{"formula": "AlRuO4", "sg": "I41md", "xc": "r2SCAN+U", "volume of the conventional unit cell (24 atoms) [Å³]": 235.4}
{"formula": "MnSc3S6", "sg": "R3", "xc": "r2SCAN", "volume of the conventional unit cell (hexagonal axes, 30 atoms) [Å³]": 610.8}
{"formula": "CuAgW2Nb4", "sg": "R-3m, No. 166", "xc": "SevenNet-0 (machine-learned potential)", "volume of the conventional unit cell (hexagonal axes, Z = 3) [Å³]": 405.0, "volume per atom [Å³]": 16.87}
{"formula": "Ba3Ti2O7", "sg": "Imm2", "xc": "SevenNet-l3i5 (machine-learned potential)", "volume of the conventional unit cell (Z = 2) [Å³]": 357.3}
{"formula": "Hf4BaTe8", "sg": "R-3m, No. 166", "xc": "r2SCAN+rVV10", "volume of the conventional unit cell (hexagonal axes, Z = 3) [Å³]": 1379, "volume per atom [Å³]": 35.37}
{"formula": "Sc4GaC2Sb", "sg": "P-6m2", "xc": "r2SCAN", "volume of the conventional unit cell (Z = 1) [Å³]": 140.9}
{"formula": "magnesium tin nitride (MgSnN2)", "sg": "I-42d, No. 122", "xc": "PBEsol", "volume of the conventional unit cell (Z = 4) [Å³]": 223.2}
{"formula": "Pd6SeS", "sg": "Amm2, No. 38", "xc": "r2SCAN", "volume of the conventional unit cell [Å³]": 260.3, "number of formula units Z": 2}
{"formula": "bcc tin", "xc": "MS2", "volume of the conventional unit cell [Å³]": 51.47, "number of atoms in the cell": 2}
{"formula": "OsAl2", "sg": "I4/mmm", "xc": "vdW-DF3-opt2", "volume of the conventional unit cell (6 atoms) [Å³]": 83.46}
{"formula": "Na3AsOS3", "sg": "R3m", "xc": "r2SCAN", "volume of the conventional unit cell (hexagonal axes, 24 atoms) [Å³]": 481.2}
{"formula": "MoTa5Si2", "sg": "P-4m2, No. 115", "xc": "PBEsol", "volume of the conventional unit cell (Z = 1) [Å³]": 128.0}
{"formula": "FeNiBaF7", "sg": "Cc, No. 9", "xc": "r2SCAN+U", "volume of the conventional unit cell (40 atoms) [Å³]": 524.8, "volume per atom [Å³]": 13.12}
{"formula": "CsHSe", "sg": "P21/m", "xc": "HSE06", "volume of the conventional unit cell (6 atoms) [Å³]": 210.6}
{"formula": "NpAuKS3", "sg": "Cmcm, No. 63", "xc": "r2SCAN+rVV10", "volume of the conventional unit cell (Z = 4) [Å³]": 581.3, "volume per atom [Å³]": 24.22}
{"formula": "LaCu2O4", "sg": "I41/a", "xc": "r2SCAN", "volume of the conventional unit cell [Å³]": 336.6, "number of atoms in the cell": 28}